With r²SCAN+rVV10, we obtain for VMoS₄F in P1̄, No. 2 a unit cell volume of 507.6 Å³ and a number of formula units Z of 4.

With PET-OMAD-S (machine-learned potential), we obtain for InGaSb₂ in P3m1, No. 156 a unit cell volume of 126.2 Å³, a number of formula units Z of 1 and a volume per atom of 31.54 Å³.

Calculations on Zn₂Al₃ in P3̄m1, No. 164 with r²SCAN+D3(BJ)+SOC yield a volume of the conventional unit cell of 84.48 Å³ and a number of formula units Z of 1.

Calculations on Ga₂Al₂NAs₃ in Amm2, No. 38 with GGA-PBEsol yield a unit cell volume (16 atoms) of 308.2 Å³ and a volume per atom of 19.26 Å³.